Task: estimate the r²SCAN result for CrB-type LuGa.
Answer: Curie temperature 56 K, mean field temperature 61 K, Curie Weiss temperature 61 K and magnon bandwidth 195 meV

Task: estimate the r²SCAN result for Ba2LaIrO6 in Fm-3m.
Answer: Curie temperature 253 K, mean field temperature 326 K, Curie Weiss temperature 326 K and magnon bandwidth 120 meV

Q: What does r2SCAN+U+rVV10 give for CuGa2Cl8 in P21/c?
A: The Curie temperature is 0.73 K, the mean field temperature is 1.0 K, the Curie Weiss temperature is 1.0 K, the magnon bandwidth is 0.85 meV, the spin wave stiffness is 3.5 meV Å² and the exchange stiffness is 0.01 pJ/m.

Task: estimate the r²SCAN result for Rb2Li2BaF7 in I4/mmm.
Answer: Curie temperature 75 K, mean field temperature 110 K, Curie Weiss temperature 102 K and magnon bandwidth 743 meV

Task: estimate the r2SCAN+U result for AlCrNbO6 in P42nm.
Answer: Curie temperature 22 K, mean field temperature 28 K, Curie Weiss temperature 28 K, magnon bandwidth 13 meV, spin wave stiffness 29 meV Å² and exchange stiffness 0.26 pJ/m

Q: What does r²SCAN give for V2Ru3In in P4/mmm?
A: The Curie temperature is 127 K, the mean field temperature is 157 K, the Curie Weiss temperature is 157 K and the magnon bandwidth is 298 meV.

Q: What does r²SCAN give for VCrMn2 in P4/mmm (remark: may be wrong, to judge by measurements)?
A: The Curie temperature is 2930 K, the mean field temperature is 3780 K, the Curie Weiss temperature is -5480 K and the magnon bandwidth is 950 meV.

Q: What does r²SCAN give for NiPtO2 in R-3m?
A: The Curie temperature is 408 K, the mean field temperature is 492 K, the Curie Weiss temperature is 492 K and the magnon bandwidth is 330 meV.